MACE-MPA-0 (machine-learned potential) run on tetragonal intermetallic CoPt4Cd [P4/mmm] finished: unit cell volume (Z = 1) = 92.98 Å³, volume per atom = 15.50 Å³
PET-OMat-S (machine-learned potential) run on EuTe [Fm-3m] finished: conventional cell volume = 281.6 Å³, number of atoms in the cell = 8
MACE-MPA-0+D3(BJ) (machine-learned potential) run on rhombohedral gallium indium oxide (GaIn3O6) [R3] finished: cell volume (hexagonal axes) = 363.4 Å³, number of formula units Z = 3
MS1 run on trigonal BeZnSeTe [P3m1] finished: unit cell volume (Z = 1) = 91.12 Å³
MACE-MPA-0 (machine-learned potential) run on Co2AuSn4 [R-3m] finished: unit-cell volume (hexagonal axes) = 416.5 Å³, number of formula units Z = 3, volume per atom = 19.83 Å³
SevenNet-0 (machine-learned potential) run on tetragonal Pt7GeSi6 [P4/mmm] (remark: doubtful: it relaxed to a cell whose proportions differ from the given one's by over 8%) finished: cell volume V (Z = 1) = 211.5 Å³
PBE+D3 run on brownmillerite Sr2In2O5 [Ima2] finished: cell volume = 581.9 Å³, number of atoms in the cell = 36, volume per atom = 16.16 Å³
r2SCAN+rVV10 run on LiGa(BO3)(OH)·H2O [Cc] finished: conventional cell volume (Z = 4) = 464.2 Å³
MACE-MPA-0 (machine-learned potential) run on orthorhombic intermetallic LaNi3Rh2 [Cmmm] finished: volume of the conventional unit cell = 190.8 Å³, number of formula units Z = 2
r²SCAN run on orthorhombic Zn2Cd3SSe4 [Imm2] finished: unit cell volume (20 atoms) = 511.4 Å³
PBE run on tetragonal lanthanum nickel silicide (LaNiSi) [I41md] finished: unit cell volume (12 atoms) = 246.1 Å³
r2SCAN+U run on monoclinic rubidium manganese oxide (RbMn3O8) [C2/m] finished: volume of the unit cell = 346.8 Å³, number of formula units Z = 2
MACE-MPA-0 (machine-learned potential) run on In2AlN3 [Cm] finished: conventional cell volume (Z = 4) = 338.4 Å³
r²SCAN run on rhombohedral In5N2PAs2 [R3m] finished: conventional cell volume (hexagonal axes, 30 atoms) = 670.7 Å³
r²SCAN run on trigonal intermetallic NiCu5 [P-3m1] finished: volume of the conventional unit cell = 67.61 Å³, number of formula units Z = 1, volume per atom = 11.27 Å³
r²SCAN run on orthorhombic intermetallic Nb2Pd3 [Immm] finished: unit cell volume (10 atoms) = 158.5 Å³
r2SCAN+rVV10 run on monoclinic NbBrCl3 [C2/m] finished: volume of the unit cell (Z = 4) = 510.2 Å³
SevenNet-l3i5+D3(BJ) (machine-learned potential) run on monoclinic ordered Sc2Te1.5Se1.5 [C2] finished: volume of the unit cell (20 atoms) = 524.9 Å³
LDA run on face-centered cubic Al finished: unit cell volume (4 atoms) = 63.33 Å³
revPBE run on hexagonal intermetallic Ti2Ga [P63/mmc] finished: cell volume (Z = 2) = 99.18 Å³
PBEsol run on hexagonal GeSi2 [P6222] finished: unit-cell volume (Z = 3) = 143.5 Å³
optB88-vdW run on tetragonal scandium copper sulfide (ScCuS2) [P-421m] finished: unit cell volume = 142.3 Å³, number of atoms in the cell = 8
r²SCAN run on tetragonal intermetallic MgSnBi2 [P4/mmm] finished: unit cell volume = 112.9 Å³, number of formula units Z = 1, volume per atom = 28.23 Å³
HSE06+D3 run on orthorhombic GeS [Pnma] finished: cell volume = 169.8 Å³, number of atoms in the cell = 8, volume per atom = 21.22 Å³